First-principles data

Crystal  Symmetry  Method  Remark  Result
platinum nickel germanide PtNiGe2  No. 26  PET-OMat-S (machine-learned potential)  -  unit cell volume (Z = 2) 121.9 Å³
tungsten molybdenum nitride WMo3N4  No. 164  PET-OMat-S (machine-learned potential)  -  unit-cell volume 81.03 Å³; number of formula units Z 1; volume per atom 10.13 Å³
intermetallic VAl2Fe  No. 119  GGA-PBEsol  -  unit cell volume (8 atoms) 102.2 Å³; volume per atom 12.78 Å³
intermetallic ScW  No. 129  PET-OMat-S (machine-learned potential)  -  cell volume 79.43 Å³; number of atoms in the cell 4; volume per atom 19.86 Å³
WNF  I41/a  r²SCAN  -  unit cell volume (Z = 16) 591.4 Å³
CaHgB4O8  No. 2  r²SCAN  -  conventional cell volume 163.0 Å³; number of atoms in the cell 14
potassium uranium selenide K4U3Se9  No. 150  r²SCAN+rVV10  -  unit cell volume 1520 Å³; number of formula units Z 3
ScTaNi2Sn2  Pmn21  r²SCAN  -  conventional cell volume (12 atoms) 218.3 Å³; volume per atom 18.19 Å³
ordered Cs0.5Li0.5FeBr4  No. 12  r²SCAN+U+rVV10  -  conventional cell volume (24 atoms) 797.0 Å³
Pt2In2Pb  P63/mmc  r²SCAN  -  cell volume 221.6 Å³; number of formula units Z 2
ZrNbCGe  No. 164  PET-MAD-S 1.6 (machine-learned potential)  -  unit-cell volume (8 atoms) 122.5 Å³
BaIn2Sb2  P63/mmc  r²SCAN+rVV10  -  unit-cell volume 353.1 Å³; number of formula units Z 2; volume per atom 35.31 Å³
intermetallic BaMnSn  No. 129  optPBE-vdW  -  conventional cell volume (Z = 2) 183.7 Å³
Sr3Cd2InAl6Sb3  No. 157  PET-OMAD-S (machine-learned potential)  -  unit-cell volume (15 atoms) 407.0 Å³
Sr2Fe3As4  Ibam  r²SCAN  -  cell volume V 767.9 Å³; number of atoms in the cell 36
rhombohedral potassium metaniobate  No. 160  r²SCAN  -  conventional cell volume (hexagonal axes) 195.2 Å³; number of atoms in the cell 15
Hg3Zn3Te2SSe3  No. 157  PET-OMAD-S+D3(BJ) (machine-learned potential)  -  cell volume V 308.6 Å³; number of formula units Z 1
diiron trisulfide  No. 12  HSE  doubtful: the cell isn't fully relaxed  volume of the conventional unit cell 336.0 Å³; number of formula units Z 4
L12 Fe3Ge  -  PET-OMat-S (machine-learned potential)  -  conventional cell volume 47.97 Å³; number of atoms in the cell 4
WPdGe  P-62m  rSCAN  -  cell volume V 135.3 Å³; number of atoms in the cell 9; volume per atom 15.03 Å³
HfGeSi4N8  No. 6  MACE-MPA-0 (machine-learned potential)  -  unit cell volume (Z = 1) 166.5 Å³
potassium platinum sulfide K2PtS2  No. 36  PET-OMat-S (machine-learned potential)  -  cell volume V 513.0 Å³; number of formula units Z 4
intermetallic CrMnRu2  No. 12  SevenNet-l3i5 (machine-learned potential)  -  cell volume V (Z = 2) 105.4 Å³
V9ON8  No. 187  r²SCAN  -  conventional cell volume 153.2 Å³; number of atoms in the cell 18; volume per atom 8.510 Å³
HfTi2C2  C2/c  r²SCAN  -  volume of the conventional unit cell (Z = 4) 260.2 Å³
strontium monoxide  No. 129  rev-vdW-DF2  -  unit cell volume 66.63 Å³; number of atoms in the cell 4
titanium rhodium boride Ti3RhB4  No. 47  GGA-PBE  -  unit cell volume 81.28 Å³; number of atoms in the cell 8
barium hafnium niobium oxide Ba2HfNbO6  No. 123  GGA-PBEsol  -  unit cell volume (10 atoms) 139.8 Å³
YCo2Ga  R-3m  r²SCAN  -  conventional cell volume (hexagonal axes, 12 atoms) 216.1 Å³; volume per atom 18.01 Å³
ordered CaBiO2I0.25Br0.5Cl0.25  No. 1  GGA-PBEsol  -  cell volume 392.6 Å³; number of atoms in the cell 20; volume per atom 19.63 Å³
KAgSe  P4/nmm  r²SCAN+SOC  -  cell volume 156.4 Å³; number of formula units Z 2; volume per atom 26.06 Å³
ErAcNpO6  P-31c  r²SCAN  -  unit cell volume (Z = 2) 296.1 Å³